Within Boltzmann equation in r2SCAN, NbRuAs (niobium ruthenium arsenide) in F-43m (temperature: 300) is found to have an average κL (r2SCAN, 300 K) of 38.4 W/m·K.